Simulation summary

## Cd1 Hg4 O5 (Imm2, #44)
HSE06+D3 results
computed VBM–CBM gap: 1.88 eV